Calculated properties

orthorhombic In (Fmmm, no. 69)
functional: r2SCAN meta-GGA
reflectance dip wavelength: 570 nm
reflectivity at the dip: 83 %

La3PTe2 (C2/m)
functional: r2SCAN+rVV10
reflectance dip wavelength: 720 nm
reflectivity at the dip: 10 %

hexagonal Al3Cu2RhHf3 (P-62m, no. 189)
functional: r2SCAN meta-GGA
reflectance dip wavelength: 480 nm
reflectivity at the dip: 42 %

Ca2Sn3 (Cmce)
functional: r2SCAN meta-GGA
reflectance dip wavelength: 560 nm
reflectivity at the dip: 51 %

hexagonal AlCo2La (P6_3/mmc, no. 194)
functional: r2SCAN meta-GGA
reflectance dip wavelength: 440 nm
reflectivity at the dip: 44 %

cubic InZnRhTi (F-43m, no. 216)
functional: r2SCAN meta-GGA
reflectance dip wavelength: 440 nm
reflectivity at the dip: 42 %

cubic Zn4CrHf (F-43m, no. 216)
functional: r2SCAN meta-GGA
reflectance dip wavelength: 510 nm
reflectivity at the dip: 51 %

cubic AlCuY2 (Fm-3m, no. 225)
functional: r2SCAN meta-GGA
reflectance dip wavelength: 390 nm
reflectivity at the dip: 41 %

cubic Ir7Ti4Si6 (Im-3m, no. 229)
functional: r2SCAN meta-GGA
reflectance dip wavelength: 420 nm
reflectivity at the dip: 49 %

EuC2 (I4/mmm)
functional: r2SCAN meta-GGA
reflectance dip wavelength: 470 nm
reflectivity at the dip: 8 %

ScCu5 (P6/mmm)
functional: r2SCAN meta-GGA
reflectance dip wavelength: 470 nm
reflectivity at the dip: 50 %

Ru2CrGe (P4/mmm)
functional: r2SCAN meta-GGA
reflectance dip wavelength: 410 nm
reflectivity at the dip: 51 %

tetragonal Zn2IrMgSr (P4/mmm, no. 123)
functional: r2SCAN meta-GGA
reflectance dip wavelength: 730 nm
reflectivity at the dip: 24 %

monoclinic Rh2CuSe4 (C2/m, no. 12)
functional: r2SCAN meta-GGA
reflectance dip wavelength: 700 nm
reflectivity at the dip: 47 %

hexagonal Cu3SrS3 (P6_3/m, no. 176)
functional: r2SCAN meta-GGA
reflectance dip wavelength: 630 nm
reflectivity at the dip: 10 %

Li2Mg2NiIrSn2 (P-4m2)
functional: r2SCAN meta-GGA
reflectance dip wavelength: 470 nm
reflectivity at the dip: 32 %

hexagonal Mg6La2Si3 (P-62m, no. 189)
functional: r2SCAN meta-GGA
reflectance dip wavelength: 480 nm
reflectivity at the dip: 52 %

tetragonal Sn2Ag2Ba (P4/nmm, no. 129)
functional: r2SCAN meta-GGA
reflectance dip wavelength: 520 nm
reflectivity at the dip: 35 %

tetragonal MgCa2Si2 (P4/mbm, no. 127)
functional: r2SCAN meta-GGA
reflectance dip wavelength: 580 nm
reflectivity at the dip: 33 %

tetragonal ordered Sr0.2Ca0.8Mg (P4/mmm, no. 123)
functional: r2SCAN meta-GGA
reflectance dip wavelength: 400 nm
reflectivity at the dip: 54 %

hexagonal Ti3C2Bi (P6_3/mmc, no. 194)
functional: r2SCAN meta-GGA
reflectance dip wavelength: 520 nm
reflectivity at the dip: 41 %

orthorhombic AuBa (Cmcm, no. 63)
functional: r2SCAN meta-GGA
reflectance dip wavelength: 480 nm
reflectivity at the dip: 24 %

rhombohedral Ga2Pd3S2 (R-3m, no. 166)
functional: r2SCAN meta-GGA
reflectance dip wavelength: 420 nm
reflectivity at the dip: 34 %

orthorhombic Al2RhSr (Cmcm, no. 63)
functional: r2SCAN meta-GGA
reflectance dip wavelength: 390 nm
reflectivity at the dip: 34 %

tetragonal Ga3Cu4MgY2 (P-4m2, no. 115)
functional: r2SCAN meta-GGA
reflectance dip wavelength: 440 nm
reflectivity at the dip: 38 %

monoclinic Cu2Pd3Zr2 (C2/m, no. 12)
functional: r2SCAN meta-GGA
reflectance dip wavelength: 550 nm
reflectivity at the dip: 47 %

tetragonal GaNi4Sc5 (P4/mmm, no. 123)
functional: r2SCAN meta-GGA
reflectance dip wavelength: 470 nm
reflectivity at the dip: 38 %

tetragonal In7Sr2Ge (P-4m2, no. 115)
functional: r2SCAN meta-GGA
reflectance dip wavelength: 580 nm
reflectivity at the dip: 55 %

hexagonal Ir2B (P6_3/mmc, no. 194)
functional: r2SCAN meta-GGA
reflectance dip wavelength: 660 nm
reflectivity at the dip: 54 %

hexagonal Y5Ge3O (P6_3/mcm, no. 193)
functional: r2SCAN meta-GGA
reflectance dip wavelength: 660 nm
reflectivity at the dip: 38 %

tetragonal Cr2YbSi2 (I4/mmm, no. 139)
functional: r2SCAN meta-GGA
reflectance dip wavelength: 440 nm
reflectivity at the dip: 42 %

tetragonal Li2B24C (P-4n2, no. 118)
functional: r2SCAN meta-GGA
reflectance dip wavelength: 490 nm
reflectivity at the dip: 15 %